Simulation summary

Task: estimate the revPBE result for Ge-I.
Answer: unit cell volume 194.8 Å³ and number of atoms in the cell 8

Task: estimate the DFT (r2SCAN) result for Lu3ZrS4 [Pm-3m].
Answer: unit cell volume 151.5 Å³, number of atoms in the cell 8 and volume per atom 18.93 Å³

Q: What does PET-MAD-S 1.6 (machine-learned potential) give for Sr<sub>4</sub>AsBiO [No. 107]?
A: The unit cell volume (Z = 2) is 418.4 Å³.

Q: What does r2SCANh give for argutite (GeO<sub>2</sub>)?
A: The unit cell volume (Z = 2) is 55.20 Å³.

Q: What does revPBE give for CuCd(SeO<sub>3</sub>)<sub>2</sub> [No. 14] (remark: it relaxed far from the starting structure)?
A: The unit cell volume (40 atoms) is 706.8 Å³.

Q: What does DFT (PBEsol) give for MnPtPdNi [No. 47]?
A: The unit cell volume (4 atoms) is 52.94 Å³.

Task: estimate the DFT (PBEsol) result for L10 NiPt [P4/mmm].
Answer: unit cell volume (2 atoms) 25.65 Å³

Q: What does PBE+D3(BJ) give for LiAg<sub>2</sub>Sb [No. 225]?
A: The unit cell volume is 291.1 Å³, the number of atoms in the cell is 16 and the volume per atom is 18.19 Å³.

Q: What does CHGNet 0.3.0 (machine-learned potential) give for NbMoO<sub>5</sub> [No. 38]?
A: The unit cell volume (14 atoms) is 198.4 Å³ and the volume per atom is 14.17 Å³.

Task: estimate the rVV10 result for beta-PbO.
Answer: unit cell volume 159.7 Å³ and number of atoms in the cell 8

Q: What does DFT (r2SCAN) give for Be<sub>8</sub>ZrTa<sub>3</sub> [No. 69]?
A: The unit cell volume is 569.1 Å³, the number of formula units Z is 4 and the volume per atom is 11.86 Å³.

Task: estimate the DFT (PBE) result for hexagonal LaCl<sub>3</sub>.
Answer: unit cell volume 218.8 Å³ and number of atoms in the cell 8

Task: estimate the DFT (r2SCAN) result for La<sub>16</sub>GeSi<sub>23</sub>O<sub>72</sub> [No. 8].
Answer: unit cell volume 3250 Å³ and number of formula units Z 2

Task: estimate the DFT (PBE) result for In<sub>3</sub>Ga<sub>2</sub>SbN<sub>6</sub> [No. 156].
Answer: unit cell volume 181.4 Å³ and number of formula units Z 1

Task: estimate the PET-OMAD-S (machine-learned potential) result for SnGeSi<sub>4</sub>C<sub>4</sub> [No. 8].
Answer: unit cell volume 260.2 Å³ and number of formula units Z 2

Task: estimate the r2SCAN+rVV10 result for Tl2AgCuTe2 [P4/nmm].
Answer: unit cell volume (12 atoms) 327.2 Å³ and volume per atom 27.27 Å³